Computed values

r2SCAN+SOC gives BaMgCu2 [R-3m] a V/N of 25 Å³/atom.
r2SCAN + spin-orbit coupling predicts that electrons in Mg3Se2S [#9] has a maximum PF/τ at room temperature with a Seebeck coefficient of at least 100 μV/K in magnitude of 2.0 ×10¹⁰ W/(m K² s) and a maximum PF/τ at 600 K with a Seebeck coefficient of at least 100 μV/K in magnitude of 6.2 ×10¹⁰ W/(m K² s).
r2SCAN+U+rVV10 shifted to the HSE06 gap gives LaAg2MnCl8 [#2] a principal refractive index at 589 nm (46° from b) of 1.38, a n (λ = 589 nm, E at 45° to a) of 1.90 and a n(589 nm) at 32° from c of 2.04.
HSE06 gives a V_Cu center in Cu2Al2SeS3 [#5] a (0/−) level relative to the valence band maximum of 0.16 eV and a (0/−) level's depth below the conduction band minimum of 2.69 eV.
HSE06 gives Mn3OF5 [#12] a calculated band gap Eg of 2.4 eV.
r2SCAN+rVV10 gives CrOF [Pmmn] a Λ50 at room temperature (phonon BTE, r2SCAN) of 68.4 nm and a 4ph scattering rate Γ_4ph normalised by the total rate for heat-carrying modes at room temperature (BTE with r2SCAN force constants) of 9.3 %.
r²SCAN predicts that MgRh4Zn3 [#166] has a ρλ figure of merit along the worst transport axis of 8.79 ×10⁻¹⁶ Ω m².
r2SCAN+rVV10 gives Ba5GaBr5 [#12] a Ba 5p electron count per atom (filled states) of 5.9, an occupied Ba 5p band centre relative to EF of -14.80 eV, a Ga 4s electron count per atom (filled states) of 1.6, an occupied Ga 4s band centre relative to EF of -5.00 eV, a Ga 4p electron count per atom (filled states) of 3.9 and an occupied Ga 4p band centre relative to EF of -0.44 eV.